Simulation summary

[r2SCAN] SrPt3 in R-3m: atomic volume = 19.3 A^3/atom
[r2SCAN] Cu2AgPSe4 in I-42m, No. 121: optical permittivity ε_opt = 11.5, ionic part of the relative permittivity = 1.82, refractive index n = 3.39, Δn = 0.122, below-bandgap Fresnel reflectance = 0.297, αel = 32.3 Å³ per formula unit
[HSE06 + spin-orbit coupling] Zn2CaN2 in P-3m1, No. 164, conduction electrons: Seebeck coefficient at 900 K and a carrier concentration of 1e+18 cm⁻³ = -426 μV K⁻¹, Seebeck coefficient at 900 K and a carrier concentration of 1e+19 cm⁻³ = -235 μV K⁻¹, Seebeck coefficient at 900 K and a carrier concentration of 1e+20 cm⁻³ = -87 μV K⁻¹
[r2SCAN] Cd2TeSe in P-4m2, No. 115: orientationally averaged clamped-ion permittivity = 7.10, mean static relative permittivity εs = 10.4, mean polar phonon frequency = 23 meV, mean phonon frequency = 14 meV
[r²SCAN+SOC] In2PSb in P-4m2, No. 115, 1.5 GPa: atomic volume = 23.7 A^3/atom
[r2SCAN] RhNiP in P4/nmm, No. 129: average Ni Bader charge = 0.17 e, average Rh Bader charge = 0.03 e, average P Bader charge = -0.20 e
[r2SCAN] InGd3O6 in Cmc21, No. 36, at 300 kelvin: median mean free path of heat-carrying phonons = 50 nm, median vg (heat carriers) = 2.5 km/s, κ-weighted median phonon relaxation time = 16 ps
[r2SCAN] In3RhNi2Y3 in P-62m, No. 189: Vzz(Rh) = 4.90 ×10²¹ V/m², asymmetry parameter of the electric field gradient at Rh = 0.00, Vzz(In) = 2.18 ×10²¹ V/m², asymmetry parameter of the electric field gradient at In = 0.41, size of the In NMR quadrupolar coupling CQ = 40.6 MHz, highest NQR transition frequency for In = 6.68 MHz
[r2SCAN] NpK5O6 in C2/m, No. 12: E_hull = 0.0 meV/atom, cohesive energy (E_coh) = 4.36 eV atom⁻¹, calculated density = 4.08 g/cc, formation enthalpy with spin-orbit coupling = -2.257 eV atom⁻¹
[r2SCAN] Pd8Ge2Se in C2/m, No. 12: Vzz(Ge) = -1.62 ×10²¹ V/m², asymmetry parameter of the electric field gradient at Ge = 0.29, size of the Ge NMR quadrupolar coupling CQ = 7.69 MHz, highest NQR transition frequency for Ge = 1.27 MHz, Vzz(Se) = 2.77 ×10²¹ V/m², asymmetry parameter of the electric field gradient at Se = 0.24
[r2SCAN] TcCu3Br2F6 in C2/m, No. 12: saturation magnetic polarisation Js = 0.11 T, degree of spin polarisation at the Fermi energy = 100 %
[r2SCAN] Ta3MnS8 in P63mc, No. 186: size of the Ta NMR quadrupolar coupling CQ = 997 MHz, highest NQR transition frequency for Ta = 210 MHz
[r²SCAN+rVV10 with HSE06 band edges] C3H3InO6 in P63, No. 173, substitutional Sn on the In site: (+/-) thermodynamic transition level above the valence band edge = 3.78 eV, (+/-) thermodynamic transition level below the conduction band edge = 3.02 eV
[OFR2] La5GeSe4 in I4/m, No. 87, neutral La monovacancy (next to 1 Ge and 5 Se), 30-atom simulation cell, with respect to the elemental phases (remark: doubtful: it includes the strain energy of another functional's geometry): defect formation energy = 2.90 eV
[LAK] Cr2MgO4 in Cmcm, No. 63: shear modulus of a randomly oriented polycrystal = 99.3 GPa, isotropic modulus of elasticity E = 255 GPa, Poisson's ratio (polycrystalline average) = 0.285, second-order elastic constant C11 = 394 GPa, second-order elastic constant C12 = 104 GPa, second-order elastic constant C13 = 66.9 GPa
[r2SCAN] SnTe3 in P4/mmm, No. 123, substitutional As on the Sn site, 1 in every 8 substituted: DOS within ~0.4 eV of EF = 0.444 states/eV per atom